First-principles data

formula; space group; functional; remark; result
Nb4Mo3Ni; Pmmm; DFT-PBEsol; -; cell volume (8 atoms) 126.4 Å³
TiNb5Co3Ni3; #44; DFT-PBEsol; -; "cell volume 326.2 Å³; number of formula units Z 2"
BaPbHf2O6; #8; DFT-PBEsol; doubtful: it relaxed to a cell whose proportions differ from the given one's by over 8%; "cell volume 287.4 Å³; number of formula units Z 2"
Si5C3Sn2; #44; DFT-r2SCAN; -; cell volume (20 atoms) 322.2 Å³
GeBi2Sb2Te7; #164; rev-vdW-DF2; -; cell volume (12 atoms) 389.7 Å³
Eu3Co6Al2; #229; PBE+U; -; "cell volume (Z = 4) 750.2 Å³; volume per atom 17.05 Å³"
hexagonal La2O2S; #164; revPBE; -; "cell volume 101.6 Å³; number of formula units Z 1"
IrPtNi4Al6; #107; OFR2; -; "cell volume 299.7 Å³; number of atoms in the cell 24; volume per atom 12.49 Å³"
ZnCu4In; #216; DFT-PBEsol; -; "cell volume 325.2 Å³; number of atoms in the cell 24; volume per atom 13.55 Å³"
HfVSe4; #12; r²SCAN+rVV10; -; "cell volume 281.5 Å³; number of atoms in the cell 12"
ZnTi4In5; #123; DFT-PBEsol; -; cell volume (10 atoms) 186.4 Å³
CrZn4Ir4; #8; SevenNet-0 (machine-learned potential); -; "cell volume 255.6 Å³; number of formula units Z 2"
YbPd2Pt; #123; DFT-r2SCAN; doubtful: two programs disagree under PBEsol; "cell volume 65.44 Å³; number of atoms in the cell 4"
NaBaP; P-62m; PBE+D3(BJ); -; cell volume (Z = 3) 248.8 Å³
fluorite-type AuIn2; -; BLYP; -; "cell volume 334.3 Å³; number of atoms in the cell 12"
NaSnP; #186; PBEsol+D3(BJ); -; "cell volume 144.5 Å³; number of atoms in the cell 6; volume per atom 24.09 Å³"